Tl3IBr2 (Immm)
functional: r²SCAN+rVV10
electron effective mass along the a axis: 0.33 mₑ
electron mass parallel to the c-axis: 0.33 mₑ
me* along b: 0.35 mₑ

ordered CdTe0.25Se0.75 (R3m)
functional: r²SCAN+rVV10
effective mass of conduction electrons within the a–b plane: 0.096 mₑ
electron mass parallel to the c-axis: 0.10 mₑ

CoGeOS (P21/m)
functional: r²SCAN+rVV10
me* along b: 1.2 mₑ
electron effective mass along the a axis: 1.3 mₑ

ZnCeCsTe3 (Cmcm)
functional: r²SCAN+rVV10
electron effective mass along the a axis: 8.9 mₑ
electron mass parallel to the c-axis: 18 mₑ

ScCuCl4 (C2/c)
functional: r²SCAN+rVV10
effective mass of electrons at an angle of 17° to the crystallographic a axis: 1.3 mₑ
me* along b: 2.5 mₑ
electron effective mass at 17° from c*: 3.2 mₑ

KCa2(HPO4)(H2PO4)3·2H2O (P1)
functional: r²SCAN
me* at 16° from b: 0.52 mₑ
effective mass of electrons at an angle of 11° to the crystallographic a axis: 0.53 mₑ
electron effective mass at 7° from c*: 0.61 mₑ

RuErSr2O6 (P21/c)
functional: r²SCAN
me* along b: 0.60 mₑ
electron effective mass along the a axis: 0.72 mₑ

MoSe3SBr (P-1)
functional: r²SCAN+rVV10
effective electron mass at 6° to the b* axis: 0.41 mₑ
effective electron mass at 3° to the [101] direction: 1.2 mₑ
effective electron mass at 13° to the [10−1] direction: 1.7 mₑ

Tl2PbPuS4 (P2/m)
functional: r²SCAN+rVV10
effective mass of electrons at an angle of 8° to the crystallographic a axis: 8.1 mₑ
me* along b: 22 mₑ
electron effective mass at 8° from c*: 41 mₑ

RbZnInBr4 (P21/m)
functional: r²SCAN+rVV10
effective mass of electrons in the [10−1] direction: 0.43 mₑ
me* along b: 0.70 mₑ
effective electron mass at 16° to the [101] direction: 1.6 mₑ

PdK2RbF6 (P21/c)
functional: r²SCAN
me* along b: 6.1 mₑ
electron effective mass along the a axis: 7.1 mₑ

AlIn2LaSe6 (C2/c)
functional: r²SCAN+rVV10
effective electron mass at 12° to the [101] direction: 0.39 mₑ
me* along b: 0.58 mₑ
effective electron mass at 22° to the [10−1] direction: 1.1 mₑ